Computed values

At the r²SCAN+U level, AuFeF6 [No. 148] shows an energy above hull of 88 meV/atom, a density of 5.66 g/cm³ and a formation energy with spin-orbit coupling of -1.826 eV/atom. According to r2SCAN, Al3In3NP5 [No. 156] has a volume of 21 Å³ per atom. At the r2SCAN level, Sn3GeO5 [No. 4] shows an electron effective mass of 0.80 electron masses. At the r2SCAN level, hexagonal perovskite rubidium magnesium hydride [No. 194] shows a vibrational free energy (50 K) of 107 meV/atom, a vibrational free energy (100 K) of 105 meV/atom, a vibrational free energy (200 K) of 97 meV/atom, a vibrational free energy (298 K) of 83 meV/atom, a vibrational free energy (600 K) of 12 meV/atom and a vibrational free energy (1000 K) of -131 meV/atom. At the r²SCAN+rVV10 level, the (11-20) surface of CsScO(CO3) [P-62m] shows a surface energy of 0.6 J/m². According to r²SCAN shifted to the HSE06 gap, InEr3K4O8 [No. 166] has a refractive index at 589 nm (across c) of 1.87 and a refractive index at 589 nm (along c) of 1.80. At the r²SCAN shifted to the HSE06 gap + spin-orbit coupling level, Tl2AgCaBr5 [Cmc21] shows an onset of direct absorption at 1 per μm of 3.58 eV, a calculated onset above band gap of 0.33 eV, an onset of direct absorption at 10 per μm of 3.99 eV, a direct absorption at 589 nm of 0.00 per μm and an efficiency of an ideal solar cell 0.5 μm thick by direct absorption of 0.9 %. At the r²SCAN+rVV10 level, RhLiK2Cl6 [No. 164] shows an energy above hull of 0.0 meV/atom, a cohesive energy of 3.46 eV/atom and a density of 2.82 g/cm³.